DFT results

| Crystal | Space group | Theory | Density ρ [g/cm^3] | Average nearest-neighbour interatomic distance [Å] | Unit-cell edge length a [Å] | Mean distance d$_{avg}$ of the 16 nearest atoms from the Zn site [Å] |
|---|---|---|---|---|---|---|
| LaZnCu$_{4}$ | F$\bar{4}$3m, cubic | r2SCAN | 8.110 | 2.664 | 7.214 | 3.020 |